Q: What does r2SCAN+rVV10 give for the interface between gold (001) and scandium diboride (10−11)?
A: The work of separation is 2.96 J m⁻², the work of adhesion (lesser of the work of separation and twice the metal surface energy) is 2.79 J m⁻², the contact angle (CA) is 0 ° and the equilibrium interfacial distance d<sub>0</sub> is 2.00 angstrom.

Q: What does r2SCAN+rVV10 give for hafnium triselenide (001) with a Bi<sub>2</sub>OS<sub>2</sub> (001) overlayer?
A: The work of separation is 0.32 J m⁻², the d<sub>min</sub> (film–substrate) is 3.64 angstrom and the interfacial dipole energy is 0.10 eV.